DFT results

Task: estimate the r²SCAN+rVV10 result for tetragonal Ac2SrS4 (space group I-42d).
Answer: nearest neighbours (Ac–S) 3.01 Å and nearest neighbours (Sr–S) 3.03 Å

Q: What does r²SCAN+rVV10 give for triclinic C12H26N2O10 (space group P-1)?
A: The nearest neighbours (H–O) is 0.99 Å, the nearest neighbours (H–N) is 1.02 Å, the nearest neighbours (C–H) is 1.09 Å and the nearest neighbours (C–O) is 1.23 Å.

Q: What does r²SCAN+U+rVV10 give for triclinic FeSrTl2Br6 (space group P-1)?
A: The nearest neighbours (Fe–Br) is 2.59 Å, the nearest neighbours (Sr–Br) is 2.99 Å and the nearest neighbours (Tl–Br) is 3.30 Å.

Q: What does r²SCAN+rVV10 give for orthorhombic C6H11N2O4P (space group C2221)?
A: The nearest neighbours (H–N) is 1.02 Å, the nearest neighbours (C–H) is 1.09 Å, the nearest neighbours (C–O) is 1.22 Å and the nearest neighbours (H–P) is 1.40 Å.

Task: estimate the r2SCAN meta-GGA result for tetragonal Cu2O (space group I41/amd).
Answer: nearest neighbours (Cu–O) 1.87 Å

Q: What does r2SCAN meta-GGA give for monoclinic La5O10Te2Cl3 (space group C2/m)?
A: The nearest neighbours (Te–O) is 1.85 Å, the nearest neighbours (La–O) is 2.32 Å and the nearest neighbours (La–Cl) is 3.07 Å.

Q: What does r2SCAN meta-GGA give for tetragonal Au5MgTe (space group P4/mmm)?
A: The nearest neighbours (Au–Au) is 2.88 Å, the nearest neighbours (Mg–Au) is 2.88 Å and the nearest neighbours (Au–Te) is 2.97 Å.

Task: estimate the r²SCAN+rVV10 result for monoclinic InBiS2 (space group P2).
Answer: nearest neighbours (In–S) 2.57 Å and nearest neighbours (Bi–S) 2.72 Å

Task: estimate the r2SCAN meta-GGA result for Ba2YZrO6 (space group Fm-3m).
Answer: nearest neighbours (Zr–O) 2.09 Å, nearest neighbours (Y–O) 2.23 Å and nearest neighbours (Ba–O) 3.05 Å

Q: What does r²SCAN+rVV10 give for hexagonal Rh2Rb3Br9 (space group P63/mmc)?
A: The nearest neighbours (Rh–Br) is 2.45 Å and the nearest neighbours (Rb–Br) is 3.55 Å.

Q: What does r2SCAN meta-GGA give for tetragonal GaZr2 (space group I4/mcm)?
A: The nearest neighbours (Ga–Ga) is 2.73 Å and the nearest neighbours (Zr–Ga) is 2.88 Å.

Q: What does r²SCAN+U give for monoclinic UIn2BaBr8 (space group P2/m)?
A: The nearest neighbours (U–Br) is 2.72 Å, the nearest neighbours (In–Br) is 3.05 Å and the nearest neighbours (Ba–Br) is 3.20 Å.

Q: What does r²SCAN+rVV10 give for KPaS3 (space group R-3)?
A: The nearest neighbours (Pa–S) is 2.64 Å and the nearest neighbours (K–S) is 3.09 Å.

Q: What does r²SCAN+rVV10 give for orthorhombic ZrAgBa2S5 (space group Cmc21)?
A: The nearest neighbours (Ag–S) is 2.38 Å, the nearest neighbours (Zr–S) is 2.48 Å and the nearest neighbours (Ba–S) is 3.05 Å.

Q: What does r2SCAN meta-GGA give for monoclinic OsPb2O6 (space group P21/c)?
A: The nearest neighbours (Os–O) is 1.85 Å and the nearest neighbours (Pb–O) is 2.34 Å.

Task: estimate the r²SCAN+rVV10 result for rhombohedral UNBr (space group R-3m).
Answer: nearest neighbours (U–N) 2.27 Å and nearest neighbours (U–Br) 3.03 Å

Task: estimate the r²SCAN+rVV10 result for C5H5AgN2O4 (space group C2/c).
Answer: nearest neighbours (N–H) 1.02 Å, nearest neighbours (C–H) 1.08 Å, nearest neighbours (O–N) 1.24 Å, nearest neighbours (C–O) 1.28 Å and nearest neighbours (Ag–O) 2.28 Å

Q: What does r2SCAN meta-GGA give for orthorhombic Pt3Y2Si5 (space group Ibam)?
A: The nearest neighbours (Pt–Si) is 2.37 Å and the nearest neighbours (Y–Si) is 2.99 Å.

Q: What does r2SCAN meta-GGA give for monoclinic VAs2 (space group C2/m)?
A: The nearest neighbours (As–As) is 2.45 Å and the nearest neighbours (V–As) is 2.53 Å.

Task: estimate the r2SCAN meta-GGA result for rhombohedral Cu17Ca2 (space group R-3m).
Answer: nearest neighbours (Cu–Cu) 2.39 Å and nearest neighbours (Ca–Cu) 3.02 Å

Q: What does r²SCAN+rVV10 give for monoclinic NbRbCs2Br8 (space group P2/m)?
A: The nearest neighbours (Nb–Br) is 2.50 Å, the nearest neighbours (Cs–Br) is 3.40 Å and the nearest neighbours (Rb–Br) is 3.56 Å.

Q: What does r²SCAN+rVV10 give for monoclinic TaTiTe4 (space group C2/m)?
A: The nearest neighbours (Ti–Te) is 2.77 Å and the nearest neighbours (Ta–Te) is 2.78 Å.

Task: estimate the r²SCAN+rVV10 result for BaCa3Pt (space group P-1).
Answer: nearest neighbours (Ca–Pt) 2.80 Å and nearest neighbours (Ba–Pt) 2.96 Å

Task: estimate the r²SCAN+rVV10 result for monoclinic Ta2ZrSe6 (space group C2/m).
Answer: nearest neighbours (Ta–Se) 2.59 Å and nearest neighbours (Zr–Se) 2.66 Å